Computed values

Rb2PdTe2 (space group Immm) by LDA → unit cell volume (10 atoms) 323.9 Å³, volume per atom 32.39 Å³
IrPd$_{5}$Se$_{12}$ (space group C2/m) by r2SCAN+rVV10 → conventional cell volume 751.3 Å³, number of atoms in the cell 36
TiNiFe2Ir2Al2 (space group P-4m2) by GGA-PBEsol (remark: not the ground state) → unit cell volume (Z = 1) 100.7 Å³
AlYSc$_{2}$O$_{6}$ (space group R3) by MACE-MPA-0 (machine-learned potential) → volume of the unit cell (hexagonal axes) 354.4 Å³, number of atoms in the cell 30
Sn$_{2}$Fe$_{3}$ (space group R$\bar{3}$m) by GGA-PBEsol → cell volume (hexagonal axes, Z = 6) 463.6 Å³
CuTeCl$_{5}$ (space group C2) by HSE06+D3 → volume of the unit cell (Z = 2) 347.8 Å³
AgSrSBr (space group P4/nmm) by PET-OMAD-S (machine-learned potential) → unit cell volume (Z = 2) 193.4 Å³
Zr$_{2}$Ge$_{2}$SiTe (space group Cmcm) by r2SCAN+rVV10 → conventional cell volume (Z = 4) 483.1 Å³
GaBeNi$_{2}$Ge (space group P3m1) by GGA-PBEsol → unit cell volume 60.95 Å³, number of formula units Z 1
Ti5In3 (space group Cmmm) by HSE → volume of the unit cell (Z = 2) 296.4 Å³
Ag$_{2}$SbTeO$_{7}$ (space group Imma) by r²SCAN → unit cell volume 550.9 Å³, number of formula units Z 4
Ga$_{6}$P$_{2}$As$_{3}$Sb (space group Cm) by r²SCAN → unit cell volume 547.7 Å³, number of formula units Z 2
NbYSi (space group P4/nmm) by PET-OMat-S (machine-learned potential) → unit cell volume 125.2 Å³, number of atoms in the cell 6
Al2PSb (space group P-4m2) by r²SCAN → unit-cell volume 98.69 Å³, number of formula units Z 1
SrMgO4 (space group C2) by r²SCAN → unit cell volume (12 atoms) 146.9 Å³
CdMg$_{2}$S$_{3}$ (space group Cmc2$_{1}$) by GGA-PBEsol → unit cell volume (Z = 4) 557.7 Å³
RuLuSr$_{2}$O$_{6}$ (space group P4/mmm) by GGA-PBEsol (remark: not the ground state) → conventional cell volume 135.1 Å³, number of formula units Z 1
Rb2HfOF4 (space group P4/mmm) by r2SCAN+rVV10 → unit cell volume (Z = 1) 156.6 Å³
HfW2Si6 (space group C222) by AM05 → volume of the unit cell 251.1 Å³, number of formula units Z 2
CuPtO$_{2}$ (space group P2/m) by r²SCAN → conventional cell volume (8 atoms) 95.84 Å³, volume per atom 11.98 Å³
In$_{4}$Te$_{2}$SeS (space group P3m1) by r2SCAN+D3(BJ) → unit-cell volume 255.4 Å³, number of formula units Z 1, volume per atom 31.92 Å³
barium cuprate (BaCuO$_{2}$) (space group Cmmm) by MACE-MPA-0 (machine-learned potential) → unit cell volume (Z = 2) 125.1 Å³
AuCsTe (space group Cmcm) by GGA-PBE → cell volume (12 atoms) 550.4 Å³
B2 MgLu by GGA-PBEsol → conventional cell volume 49.80 Å³, number of formula units Z 1, volume per atom 24.90 Å³